Compound; Space group; Functional; Result
L12 Al₃Sc; -; vdW-DF3-opt2; "cell volume V 68.20 Å³; number of atoms in the cell 4"
Fe₂PbCaO₆; C2/m; r²SCAN+rVV10; "cell volume V (20 atoms) 274.6 Å³; volume per atom 13.73 Å³"